DFT results

At the PBE level, CuAl (space group R$\bar{3}$m, rhombohedral) shows a cell volume (hexagonal axes) of 82.89 Å³ and a number of atoms in the cell of 6.

At the Stillinger-Weber (force field) level, Hg4SSeTe2 (space group Cm, No. 8) shows a cell volume of 478.8 Å³ and a number of formula units Z of 2.

At the r2SCAN+rVV10 level, Pb$_{3}$TlF$_{9}$ (space group R$\bar{3}$, rhombohedral) shows a cell volume (hexagonal axes, 78 atoms) of 1221 Å³ and a volume per atom of 15.66 Å³.

At the SevenNet-l3i5 (machine-learned potential) level, InSbSe4 (space group P-1) shows a cell volume (24 atoms) of 665.8 Å³.

At the PBEsol level, Ba3V2O8 (space group R-3m) shows a cell volume (hexagonal axes, Z = 3) of 603.1 Å³.

At the PBEsol level, Cu$_{7}$PbCa$_{8}$F$_{32}$ (space group Cmmm, orthorhombic) shows a cell volume (Z = 2) of 1240 Å³.

At the r2SCAN level, Al$_{2}$Ir$_{2}$La (space group I4/mmm, tetragonal) shows a cell volume (10 atoms) of 190.9 Å³ and a volume per atom of 19.09 Å³.

At the r2SCAN level, Pt$_{2}$Hf (space group I4/mmm, tetragonal) shows a cell volume of 103.0 Å³ and a number of atoms in the cell of 6.

At the r2SCAN level, SrAg5Bi3 (space group P21/m) shows a cell volume of 907.6 Å³ and a number of formula units Z of 4.

At the r2SCAN level, Zn$_{2}$Pt$_{3}$OsMn$_{2}$ (space group P4/mmm, tetragonal) shows a cell volume (Z = 1) of 112.6 Å³.

At the PET-OMat-S (machine-learned potential) level, hexagonal La$_{2}$O$_{3}$ (space group P$\bar{3}$m1, trigonal) shows a cell volume of 82.94 Å³ and a number of atoms in the cell of 5.

According to WC, NiRuGe$_{4}$ (space group R$\bar{3}$m, rhombohedral) has a cell volume (hexagonal axes) of 293.2 Å³ and a number of formula units Z of 3.